Simulation summary

crystal  space group  functional  enthalpy of formation [eV atom⁻¹]
tetragonal Zr2TiSb  P4/mmm  SevenNet-l3i5 (machine-learned potential)  -0.39
monoclinic ordered Cs0.5Li0.5AlTeS  C2/m  r2SCAN+rVV10  -1.17
monoclinic C4H8Br2CdN8  P2_1/c  r2SCAN+rVV10  -0.27
Ni2CoAl5  Imm2  HSE  -0.33
orthorhombic GaTaO4  Pbcn  r²SCAN  -2.67
Cs3TcF7  P4/mbm  r²SCAN  -2.88
Cu3AgGe2Se2Te4  P1  GGA-PBEsol  -0.07
monoclinic K2VH2F8  P2_1/c  r2SCAN+U  -2.72